Calculated properties

According to r²SCAN+U+rVV10, MnGe2Br6 in C2/m has a hole mass (at 14° from the normal to the bc plane) of 0.72 m_e, a hole mass (along b) of 1.7 m_e and a hole mass (at 14° from c) of 2.9 m_e.
According to r²SCAN+rVV10, monoclinic RbLiCdS2 in C2/m has a hole mass (at 3° from a) of 0.60 m_e, a hole mass (along b) of 2.2 m_e and a hole mass (at 3° from the normal to the ab plane) of 7.0 m_e.